We ran r²SCAN+U on cubic Ba2TaMoO6 (Fm-3m) and found that its slope of Eg versus pressure is -30.4 meV/GPa, its calculated band gap volume deformation potential is 5.15 eV, its calculated direct-gap volume deformation potential aV is 4.20 eV, its logarithmic derivative of the magnetic moment with respect to volume is 0.28 and its bulk modulus is 169 GPa.
When a film of cubic LaCd(111) on trigonal HfS2(0001) is calculated with r²SCAN+rVV10 (remark: this method failed a lab check: work of separation), the work of interfacial separation is 1.50 J/m^2.
We ran rigid-ion Morse (force field) on antipolar orthorhombic zirconium dioxide (applied [010]–[001] shear of +3%) and found that its ΔE vs. the undeformed cell is 5.054 meV atom⁻¹ and its shear stress σs is 4.748 GPa.
When the (10-10) face of stage-1 LiC6 (3.7 Å thick) is calculated with WC, the mean density of states in a window of roughly ±0.2 eV centred on EF is 0.190 states/eV per atom.